First-principles data

Task: estimate the EAM (force field) result for Fe4Pd4Ni [I4/mmm].
Answer: wavenumber of the lowest-lying optical phonon at the Brillouin zone centre (negative if imaginary) 100.3 cm⁻¹